CdIn2GeAs4 (I-42m), Li on Cd's site; r2SCAN+rVV10 with HSE06 band edges; trap level E_t − E_v (0/-): 0.02 eV; trap depth E_c − E_t (0/-): 0.45 eV
monoclinic HfO₂ (P2₁/c), Zr_Hf–Oᵢ; r²SCAN; trap level E_t − E_v (2+/0): 0.14 eV; trap level E_t − E_v (0/2-): 1.64 eV
4H-SiC (P63mc), N on C's site next to a vacancy of Si; HSE (remark: N_C–v_Si can rearrange into a lower defect); trap level E_t − E_v (+/0): 0.02 eV; trap depth E_c − E_t (+/0): 3.12 eV; trap level E_t − E_v (0/-): 1.46 eV; trap depth E_c − E_t (0/-): 1.68 eV; trap level E_t − E_v (-/2-): 2.30 eV; trap depth E_c − E_t (-/2-): 0.84 eV
orthorhombic BaF2 (Pnma), Y on Ba's site; HSE; trap level E_t − E_v (+/0): 8.32 eV; trap depth E_c − E_t (+/0): 0.80 eV; trap level E_t − E_v (0/-): 8.39 eV; trap depth E_c − E_t (0/-): 0.73 eV
orthorhombic Ba₂VN₃ (Cmce), Si_N defect, crystallographic site 8f, atomic coordinates (0, 0.1, 0.37); HSE; trap level E_t − E_v (3+/2+): 0.28 eV; trap depth E_c − E_t (3+/2+): 2.13 eV; trap level E_t − E_v (2+/+): 0.72 eV; trap depth E_c − E_t (2+/+): 1.68 eV; trap level E_t − E_v (+/0): 0.94 eV; trap depth E_c − E_t (+/0): 1.46 eV
monoclinic BiMgVO₅ (P2₁/c), Pm_Bi defect; r2SCAN with HSE06 band edges (remark: further charges may be stable; 4f levels left out); trap level E_t − E_v (+/0): 0.70 eV; trap depth E_c − E_t (+/0): 3.70 eV
orthorhombic LiVO₂(TeO₃) (P2₁2₁2₁), Co_Li defect; HSE (remark: further charges may be stable); trap level E_t − E_v (4+/+): 0.88 eV; trap depth E_c − E_t (4+/+): 3.14 eV; trap level E_t − E_v (+/0): 2.39 eV; trap depth E_c − E_t (+/0): 1.63 eV
monoclinic LiBa₂ReN₄ (P2₁/m), K_Ba defect, Wyck. 2e, frac. coords [0.69, 0.25, 0.42]; r2SCAN with HSE06 band edges (remark: further charges may be stable); trap level E_t − E_v (0/-): 0.67 eV; trap depth E_c − E_t (0/-): 2.16 eV